Simulation summary

Within r2SCAN+rVV10, Sb-121 Moessbauer spectrometry of C4H6AgF6N2Sb (P21/c) is found to have an isomer shift against InSb (Sb) of 9.80 mm/s, a quadrupole coupling (Sb) of 0.83 mm/s, a field gradient Vzz (Sb) of -1.88 ×10²¹ V/m² and a field gradient's asymmetry (Sb) of 0.16.